formula  space group  functional  contrast for dense lines and spaces on the mask [%]  mask's best-focus shift between two pitches [nm]
BaAgIn4  Cmcm, no. 63  Meep, on r2SCAN  94.1  18.1